Simulation summary

| crystal | space group | measured | functional | result |
|---|---|---|---|---|
| orthorhombic HfGeTe4 | Cmc21, orthorhombic | density = 7.35 g/cm³ (orthorhombic, 113 K, X-ray density) | r2SCAN+rVV10 | E above hull 0.0 meV atom⁻¹; cohesive energy of the solid 3.99 eV per atom; D_calc 7.11 g/cc; SOC-corrected formation energy -0.526 eV per atom |
| orthorhombic Hf3CBi2 | Immm, orthorhombic | - | r2SCAN+rVV10 | Fermi-level DOS including spin-orbit effects 0.50 per eV per atom |
| triclinic Ba3Ti3O8 | P-1, triclinic | - | r2SCAN+U | net magnetization 0.0 Bohr magnetons per atom |
| Fm-3m Al(110) on P4/mbm Nb3Si2(110) | - | - | r2SCAN+rVV10 | interface separation energy 3.36 J/m^2; minimum interfacial distance 2.48 Å; CPD -0.42 eV |